Simulation summary

Sc₂CaSe₄ (Fd3̄m) by a model fitted to full electron-phonon transport (PBEsol, on bands fitted to HSE06's, with spin-orbit coupling) → highest direction-averaged hole power factor (PF), modeled by a fit to full matrix elements 4.4 μW/(cm K²)